Computed values

## C15 HfCo2 [Fd-3m], (110) surface, ending in half a plane of Co over HfCo
DFT (r2SCAN) results
μ_loc (topmost Co atoms): 1.72 μ_B

## L10 MnGa [P4/mmm], (101) surface, ending in MnGa over MnGa
DFT (r2SCAN) results
μ_loc (topmost Mn atoms): 3.92 μ_B

## (110) L12 Ti3Al surface [Pm-3m], top layer half a layer of TiAl, then 2 Ti
DFT (r2SCAN) results
μ_loc (topmost Ti atoms): 0.00 μ_B

## (010) triclinic C4H20MnN4O18V6 surface [P-1], top layer O, then H and OH2
r²SCAN+U+rVV10 results
μ_loc (topmost Mn atoms): 4.13 μ_B

## (001) monoclinic K2CoCl4 surface [P21/c], top layer K, then Cl
r²SCAN+U+rVV10 results
μ_loc (topmost Co atoms): 2.58 μ_B

## (101) orthorhombic Sr4AlRuO8 surface [Cmmm], top layer Sr4AlRuO8, then Sr4AlRuO8
DFT (r2SCAN) results
μ_loc (topmost Ru atoms): 1.35 μ_B

## (10-10) hexagonal GdCd2 surface [P6/mmm], top layer Cd, then Gd
DFT (r2SCAN) results
μ_loc (topmost Gd atoms): 7.53 μ_B

## V3S4 [C2/m], (20-1) surface, ending in S over VS
DFT (r2SCAN) results
μ_loc (topmost V atoms): 1.55 μ_B